* Cs₆H₃ClF₂ (C2/m, No. 12): r²SCAN+rVV10 energy above hull (E_hull) 34 meV atom⁻¹, cohesive energy 2.71 eV atom⁻¹, calculated density 3.88 g/cm^3